Compound & Symmetry & Method & Remark & Total magnetic moment per atom [μB per atom] \\
\hline
NaZn2BeGaSe5 & P212121 & DFT (r2SCAN) & - & 0.00 \\
Be$_{3}$Mn & P$\bar{4}$m2 & DFT (r2SCAN) & - & 0.00 \\
Fe$_{4}$Si$_{2}$Zr & P4$_{2}$/mnm & DFT (PBEsol) & - & 0.00 \\
Au$_{3}$Ni$_{4}$ & I4/mmm & DFT (r2SCAN) & - & 0.39 \\
O$_{5}$Y$_{2}$Zn$_{2}$ & Pbcn & DFT (r2SCAN) & - & 0.00 \\
Li3ErI6 & C2 & r2SCAN+rVV10 & 4f moments left out & 0.00 \\
Ba2Cr2OSe2F2 & I4/mmm & DFT (r2SCAN) & - & 0.00 \\
BaCl$_{6}$Co$_{2}$ & P$\bar{3}$1m & TASK & - & 0.67 \\